{"formula": "HgZnSe2", "sg": "I-42d", "case": "at 300 K", "xc": "r2SCAN+rVV10", "median free path (heat carriers) [nm]": 11, "median speed (heat carriers) [km/s]": 1.6, "median lifetime (heat carriers) [ps]": 5.4}
{"formula": "Cs4FeSbCl12", "sg": "No. 123", "xc": "r2SCAN+U+rVV10 shifted to the HSE06 gap", "theoretical onset above band gap [eV]": 0.26, "onset of direct absorption at 10 per μm [eV]": 3.75, "direct absorption at 589 nm [per μm]": 1.7, "efficiency of an ideal solar cell 0.5 μm thick by direct absorption [%]": 17.3}
{"formula": "C14H8N4S2", "sg": "No. 14", "xc": "r2SCAN+rVV10", "formation energy [eV/atom]": 0.10}
{"formula": "Ta2NbZn", "sg": "No. 11", "xc": "DFT (r2SCAN)", "volume [Å³/atom]": 17.1}
{"formula": "NbMoC2", "sg": "No. 174", "xc": "r2SCAN+D3(BJ)-ATM", "formation energy [eV/atom]": -0.23}
{"formula": "Al4NPAs2", "sg": "No. 111", "case": "under biaxial strain of -1% in the (001) plane", "xc": "hybrid DFT (HSE06)", "lowest optical phonon at the zone centre (negative if imaginary) [cm⁻¹]": 114.1}
{"formula": "Hf7TiO16", "sg": "No. 2", "xc": "r2SCANh", "magnetic moment [μB/atom]": 0.00}
{"formula": "Zr3HfCN3", "sg": "No. 123", "xc": "hybrid DFT (HSE06)", "volume [Å³/atom]": 12.0}
{"formula": "Mg4Se3S", "sg": "Pmn21", "case": "(010) surface, ending in Mg2Se2 over Mg2SeS", "xc": "r2SCAN+rVV10", "outer atoms move out from slab middle (Mg) [Å]": -0.47, "outer atoms move out from slab middle (Se) [Å]": 0.16}
{"formula": "PbYGaCl6", "sg": "No. 102", "xc": "r2SCAN+rVV10", "mean Bader basin volume (Pb) [Å³]": 24.5, "mean Bader basin volume (Y) [Å³]": 14.1, "mean Bader basin volume (Ga) [Å³]": 23.2, "mean Bader basin volume (Cl) [Å³]": 34.9}
{"formula": "Y5Zr4Co4", "sg": "No. 87", "xc": "DFT (r2SCAN)", "electrons per atom (filled shells, Y 4d)": 2.1, "band centre from the Fermi level (filled shells, Y 4d) [eV]": -1.62, "electrons per atom (filled shells, Zr 4d)": 3.1, "band centre from the Fermi level (filled shells, Zr 4d) [eV]": -1.45, "electrons per atom (filled shells, Co 3d)": 7.8, "band centre from the Fermi level (filled shells, Co 3d) [eV]": -2.10}
{"formula": "NaAlSiO4", "sg": "No. 11", "xc": "DFT (r2SCAN)", "shear modulus [GPa]": 55.9, "Young's modulus [GPa]": 144, "experiment": "NaAlSiO4 (nepheline, P63): shear modulus = 31.2 GPa (natural mineral, Vishnevya Mts), Young's modulus = 70.1 GPa (natural mineral, Southeast Tuva)"}
{"formula": "CsLi2UCl6", "sg": "C2/c", "xc": "r2SCAN+U", "sizes of spin moments (with spin-orbit coupling, U) [μB]": 2.59, "net spin moment (with spin-orbit coupling) [μB per formula unit]": 2.90}
{"formula": "InSbS", "sg": "No. 11", "xc": "r2SCAN+rVV10", "remark": "doubtful: it includes the strain energy of another functional's geometry", "formation energy [eV/atom]": -0.51}
{"formula": "Cd3ZnSe3Te", "sg": "Cm", "case": "-1.5% uniaxial strain along [100]", "xc": "Stillinger-Weber (force field)", "remark": "without LO-TO splitting", "highest zone-center phonon [cm-1]": 298}
{"formula": "I4/mmm In(101) on P6222 NbSi2(0001), fit 3", "xc": "r2SCAN+rVV10", "work of separation [J/m²]": 1.93, "shortest distance across [Å]": 2.64, "contact potential [eV]": -0.167}
{"formula": "Nb2BeGe", "sg": "P21/m", "xc": "DFT (r2SCAN)", "interband ε2 (3 eV)": 15, "interband ε2 (5 eV)": 8.9}
{"formula": "TlInS2-III", "sg": "P63/mmc", "xc": "DFT (r2SCAN)", "field gradient Vzz (S) [×10²¹ V/m²]": -1.18, "field gradient's asymmetry (S)": 0.00, "quadrupole coupling size (S) [MHz]": 1.98, "highest NQR line (S) [MHz]": 0.990}
{"formula": "Cs2PaUSe4", "sg": "No. 10", "xc": "r2SCAN+rVV10", "sizes of spin moments (with spin-orbit coupling, Pa) [μB]": 1.18, "sizes of spin moments (with spin-orbit coupling, U) [μB]": 2.51}
{"formula": "ScBrI2", "sg": "P21/m", "xc": "DFT (r2SCAN)", "remark": "without LO-TO splitting", "highest zone-center phonon [cm-1]": 256}
{"formula": "Ba2Ir2As2N", "sg": "No. 2", "case": "193Ir Mössbauer resonance", "xc": "DFT (r2SCAN)", "isomer shift against Ir metal (Ir) [mm/s]": 0.10}
{"formula": "CaIrInSn", "sg": "No. 12", "xc": "DFT (r2SCAN)", "volume [Å³/atom]": 22.4}
{"formula": "Au14ZnGa", "sg": "No. 65", "xc": "DFT (r2SCAN)", "mean interband ε2 from 800 to 2500 nm": 26}
{"formula": "C12H30I4N2", "sg": "C2/m", "case": "at 6 GPa", "xc": "HLE17", "remark": "doubtful", "hole mass (harmonic mean over directions) [m_e]": 2.546}